r²SCAN+rVV10 run on orthorhombic LiNpO₄ (Cmmm) finished: total spin moment = 0.00 μB per formula unit
r²SCAN+rVV10 run on tetragonal rubidium tetrafluoroaluminate (P4/mbm) finished: magnetic moment = 0.00 μB/formula unit
PBEsol run on Ti5NiBPb2 (Amm2) (remark: another spin order may be lower) finished: total magnetic moment per formula unit = 1.65 μB
HSE06+D3 run on chalcopyrite silver gallium telluride finished: total spin moment = 0.00 μB/formula unit
PBE run on Fe3NiSb12 (R-3) (remark: other calculations of this phase find no net moment) finished: total magnetic moment = 1.95 μB/formula unit
HSE06 run on tetragonal BaLaRuO₄ (I4mm) (remark: another spin order may be lower) finished: magnetic moment = 1.00 μB/formula unit
MS1 run on cubic AlCo₂ (Fd-3m) (remark: doubtful: the run may have ended in a false, metastable or unconverged electronic or spin state; another spin order may be lower) finished: total magnetic moment = 1.70 μB/formula unit
r2SCAN run on YRuSi (Pnma) finished: net magnetic moment = 0.00 μB/formula unit
r²SCAN+rVV10 run on orthorhombic magnesium orthoborate (Pnnm) finished: magnetic moment per formula unit = 0.00 μB
rSCAN run on Ba2TaRuO6 (P4/mmm) (remark: another spin order may be lower) finished: magnetic moment per formula unit = 1.12 μB
r²SCAN+U run on Ba2MnUO6 (Fm-3m) finished: total spin moment = 5.0 μB/formula unit
r2SCAN run on tetragonal CaPt₈ (I4/mmm) finished: magnetic moment = 0.00 μB per formula unit
PBEsol run on orthorhombic Sr₂GaMnO₅F (Pmmm) (remark: not the ground state) finished: total spin moment = 3.00 μB per formula unit
r2SCAN run on cubic La₄Au₂O (Fd-3m) finished: net moment = 0.00 μB/formula unit
PBEsol run on SiB6 (R-3m) finished: net moment = 0.47 μB/formula unit
r2SCAN run on cubic TiNiSb (F-43m) (remark: in its own antiferromagnetic order) finished: total magnetic moment = 0.00 μB per formula unit
PBEsol+SOC run on PtNi2Co3 (P4/mmm) (remark: another spin order may be lower) finished: net magnetic moment per formula unit = 6.75 μB
HSE12s run on CoIrAg14 (Cmmm) (remark: another spin order may be lower) finished: magnetic moment = 2.12 μB/formula unit
r2SCAN run on hexagonal NaCaBO₃ (P6₃/m) finished: net moment = 0.00 μB per formula unit
r2SCAN run on orthorhombic HfNiSb (Pnma) finished: total spin moment = 0.00 μB per formula unit
LDA+U run on U3O8 (P-62m) (remark: other calculations of this phase find no net moment) finished: total spin moment per formula unit = 2.00 μB
HSE06+D3 run on rhombohedral HgGaSbTe (R3m) finished: total spin moment = 0.00 μB per formula unit
r2SCAN run on cubic Li₂PrPb₆ (F-43m) (remark: 4f moments left out) finished: net magnetic moment = 0.00 μB per formula unit
r2SCAN run on orthorhombic Ta₃Ga₂Si₄ (Fddd) finished: magnetic moment = 0.00 μB/formula unit